Sn2AgLi2 (I41/amd, No. 141) was studied in PBEsol + SOC, where its λ equals 0.31, its share of the total EPC constant due to the three lowest-frequency phonon branches equals 25 %, its Tc equals 0.00 K, its superconducting critical temperature Tc (anisotropic calculation) equals 0.00 K, its Sommerfeld constant γ including the electron-phonon factor (1 + λ) equals 3.8 mJ/(K² mol of formula units) and its N(EF) for both spins equals 0.25 per eV per atom. SmNi4Si (Cmmm) was studied in r2SCAN, where its λ equals 0.29, its share of the total EPC constant due to the three lowest-frequency phonon branches equals 20 %, its superconducting critical temperature Tc in the absence of 4f moments equals 0.00 K, its anisotropic superconducting Tc neglecting 4f magnetic moments equals 0.00 K, its Sommerfeld constant γ including the electron-phonon factor (1 + λ) equals 11 mJ/(K² mol of formula units) and its N(EF) for both spins equals 0.62 per eV per atom. Within PBEsol + SOC, Cu2HfP2 (P-3m1, No. 164) is found to have a λ of 0.14, a share of the total EPC constant due to the three lowest-frequency phonon branches of 22 %, a Tc of 0.00 K, a superconducting critical temperature Tc (anisotropic calculation) of 0.00 K, a Sommerfeld constant γ including the electron-phonon factor (1 + λ) of 1.6 mJ/(K² mol of formula units) and a N(EF) for both spins of 0.12 per eV per atom. Within r2SCAN, alpha-Ta2C (P-3m1) is found to have a λ of 0.19, a share of the total EPC constant due to the three lowest-frequency phonon branches of 48 %, a Tc of 0.00 K, a superconducting critical temperature Tc (anisotropic calculation) of 0.00 K, a Sommerfeld constant γ including the electron-phonon factor (1 + λ) of 1.8 mJ/(K² mol of formula units) and a N(EF) for both spins of 0.21 per eV per atom. Measurements on it find a superconducting temperature of 3.26 K.